NiIrSb (P4/nmm, #129) | hybrid DFT (HSE06) | calculated Eg^SOC: 0.00 eV
β-molybdenum monoboride, under uniaxial strain of -0.8% in the [010] direction | PET-MAD-S 1.6 (machine-learned potential) | strain energy per atom: 0.637 meV per atom | uniaxial stress (tension positive): -2.578 GPa
Ba2NiWO6 (Fm-3m), (111) surface, ending in half a plane of Ni over BaO3, from the bulk band edges | r2SCAN+U | surface ionisation energy: 4.90 eV
Ba3Y2MoO9 (P-3m1, #164) | DFT (r2SCAN) | electron effective mass mn* (density of states): 4.7 m0 | effective density of states for electrons at room temperature: 2.5e+20 cm⁻³ | energy distance from the lowest conduction band to the next: 0.07 eV | effective mass (holes): 2.1 m0 | effective hole mass for density of states calculations: 2.4 m0 | effective density of states in the valence band at room temperature: 9.5e+19 cm⁻³
Mg6PdSn (P4/mmm, #123) | DFT (r2SCAN) | ħω_p: 5.85 eV | rms band velocity at the Fermi level: 9.07 ×10⁵ m/s | resistivity–mean free path product (ρλ): 14.1 ×10⁻¹⁶ Ω m² | lowest Drude plasma frequency: 5.73 eV | maximum Drude plasma frequency: 6.07 eV | ρ0λ along the best axis: 12.9 ×10⁻¹⁶ Ω m²
FeAlGe (Pnma) | DFT-PBEsol | magnetic moment: 0.33 Bohr magnetons per atom
rhombohedral GeSe (R3m) | Meep, on r2SCAN+D4 with the gap of HSE06 | wire-grid polarizer extinction ratio at 248 nm: 26.7 dB | transmission of the wire grid at 248 nm: 52 %
La2MgPd4Al3 (P-4m2) | DFT (r2SCAN) | K0: 94 GPa
Y8GeTe4S3 (R-3m, #166) | r2SCAN+rVV10 | electron occupation of the 4d subshell per yttrium atom: 2.2 | electron occupation of the 4s subshell per germanium atom: 1.3 | occupied Ge 4s band centre relative to EF: -8.75 eV | electron occupation of the 4p subshell per germanium atom: 3.2 | occupied Ge 4p band centre relative to EF: -2.25 eV | electron occupation of the 5s subshell per tellurium atom: 1.6
TaVWRe (F-43m, #216), spin-orbit: if heavy | the Boltzmann equation for a metal (r2SCAN, scaled by Ziman's formula, with PBEsol's spin-orbit correction) | r2SCAN Ziman electron-phonon resistivity at 77 K, SOC-corrected where applicable: 0.70 μΩ-cm
Li10Se4S (R-3m) | DFT (r2SCAN) | electron effective mass mn* (density of states): 0.82 m0 | effective density of states for electrons at room temperature: 1.9e+19 cm⁻³ | energy distance from the lowest conduction band to the next: 0.59 eV | effective mass (holes): 1.5 m0 | effective hole mass for density of states calculations: 2.7 m0 | effective density of states in the valence band at room temperature: 1.1e+20 cm⁻³
ordered Ba0.25Sr0.75NiSi (I4mm, #107), under 4 GPa pressure | DFT-PBEsol | softest optical mode frequency at q = 0 (negative if unstable): 87.51 1/cm
RbSb4F13 (I4/m), electrons | r2SCAN with spin–orbit coupling | 300 K Seebeck coefficient when doped to 1e+18 carriers per cubic centimeter: -624 μV K⁻¹ | 300 K Seebeck coefficient when doped to 1e+19 carriers per cubic centimeter: -426 μV K⁻¹ | 300 K Seebeck coefficient when doped to 1e+20 carriers per cubic centimeter: -236 μV K⁻¹ | 300 K Seebeck coefficient when doped to 1e+21 carriers per cubic centimeter: -78 μV K⁻¹
Sc8Si3AsTe4 (R-3m, #166) | DFT (r2SCAN) | ε1 at 633 nm: 4.1 | ε″(633 nm): 14
SrSn2S3 (P21/c) | r2SCAN+rVV10 | avg. Bader vol. (Sr): 19.0 Å^3 | avg. Bader vol. (Sn): 24.2 Å^3 | avg. Bader vol. (S): 29.3 Å^3
YAgGa2 (Pnma, #62) | DFT (r2SCAN) | CIELAB lightness: 81 | CIE 1976 a* coordinate: 0.00 | CIE b*: -2 | colour coordinate C* (CIELAB): 2
Ni6RhZn2 (C2/m, #12) | DFT (r2SCAN) | DOS at EF: 0.86 per eV per atom
Sc3SnCN (P-3m1), neutral Sc vacancy (next to 6 N), 36-atom cell | r2SCAN+SOC (remark: doubtful) | density of states within about 0.4 eV of the Fermi energy: 0.325 states/eV per atom
HfTa2WSi2 (Fmm2, #42) | TM | density of states within about 0.4 eV of the Fermi energy: 0.595 states/eV per atom
TiWIr6 (P4/mmm, #123) | DFT (r2SCAN) | Vzz at the Ti nucleus: -0.20 ×10²¹ V/m² | electric field gradient asymmetry η at the titanium nucleus: 0.00 | magnitude of the Ti quadrupole coupling constant: 1.18 MHz | frequency of the uppermost Ti NQR line: 0.253 MHz | Vzz at the W nucleus: 1.44 ×10²¹ V/m² | electric field gradient asymmetry η at the tungsten nucleus: 0.00
Cs3WH8 (I-42m, #121) | hybrid DFT (HSE06) | calculated smallest direct band-gap energy Eg,dir: 2.54 eV
W3CuAl2 (P2/m, #10) | DFT (r2SCAN) | cell volume per atom: 14.8 Å³/atom
aluminum (Fm-3m, #225) | DFT-PBEsol | density of states within about 0.2 eV of the Fermi energy: 0.387 states/eV per atom | Fermi-surface average of vF: 14.78 10⁵ m/s | Hill shear modulus: 35.13 GPa | Young's modulus E in the Hill approximation: 92.35 GPa | Poisson's ratio νH in the Hill approximation: 0.315 | vL (polycrystal): 6.858 km s⁻¹ [observed: shear modulus = 26 GPa (fcc), Young's modulus = 70 GPa (thin rod), Poisson's ratio = 0.33 (fcc), longitudinal speed of sound = 6260 m/s, or 6.26 km/s (from measured elastic properties)]
F-terminated diamond(001)–Co2Si interface | r2SCAN with HSE06 band edges (remark: this method failed its lab check) | barrier height ΦBn: 1.59 eV | barrier height ΦBp: 3.71 eV